First-principles data

Task: estimate the PBEsol+DMFT result for niobium monoxide (space group Pm-3m) (+0.5% [111] uniaxial strain).
Answer: largest paramagnetic-state d-shell local moment at long times 0.118 μB, max. instantaneous d moment 1.582 μB and mass enhancement factor 1.132

Q: What does PBEsol+DMFT give for ZrRuAg2 (space group I4/mmm)?
A: The largest paramagnetic-state d-shell local moment at long times is 0.112 μB, the max. instantaneous d moment is 1.456 μB and the mass enhancement factor is 1.114.